Computed values

When Ca2MgS3 (space group P-3m1) (at 600 K) is calculated with r2SCAN, the upper cut-off frequency enclosing 50% of the integrated spectral thermal conductivity κ(ω) is 120 cm^-1 and the upper cut-off frequency enclosing 90% of the integrated spectral thermal conductivity κ(ω) is 233 cm^-1. We ran r²SCAN+rVV10 on C10H14Cl2N8O3 (space group P-1) and found that its avg. Bader charge (C) is 1.10 e, its avg. Bader charge (H) is 0.26 e, its avg. Bader charge (O) is -1.24 e, its avg. Bader charge (N) is -1.33 e and its avg. Bader charge (Cl) is -0.18 e. We ran PBEsol+DMFT at 600 K with U = 7.8 eV and a fixed double counting on tetragonal spinel CoV2O4 (u: 7.8, double counting: fixed, bands: pbesol, kelvin: 600) and found that its magnetic-ion share of the DMFT DOS at the gap edge where that share is smaller (0 if gapless or if a wide band sets the gap) is 82 %. When NiRu2Ir6 (space group C2/m, monoclinic) is calculated with r2SCAN, the reflectivity (450 nm) is 74 %, the reflectivity (550 nm) is 75 %, the reflectivity (633 nm) is 77 % and the reflectivity (650 nm) is 77 %. We ran r2SCAN on La2Ni4IrSn3 (space group P-4m2, tetragonal) and found that its net magnetic moment μ is 0.11 μ_B/atom. When Si0.6875Ge0.3125/Si0.34375Ge0.65625 on Si(001) is calculated with HSE06 with spin–orbit coupling, the conduction band step from Si0.6875Ge0.3125 to Si0.34375Ge0.65625 is 0.135 eV, the valence band step from Si0.34375Ge0.65625 to Si0.6875Ge0.3125 is -0.362 eV, the calculated energy gap of Si0.6875Ge0.3125 is 0.896 eV and the calculated energy gap of Si0.34375Ge0.65625 is 0.668 eV. We ran r2SCAN on Li6MoN4 (space group P4_2/nmc, tetragonal) and found that its frequency of the highest polar LO mode is 882 cm^-1. We ran r2SCAN on Mg3Hf2In3 (space group Pmmm, orthorhombic) and found that its density of states at the Fermi level with spin-orbit coupling is 0.36 per eV per atom.